DFT results

Formula, Symmetry, Method, Curie–Weiss θ [K]
ZnVP2O7, P-1, r2SCAN+U, -15
KInVCl6, P-31c, r2SCAN+U+rVV10, -21
Mn2PtSe6, C2/m, r2SCAN+rVV10, 147
BaSr2Y2Cu2PtO10, Cm, r2SCAN+U, -12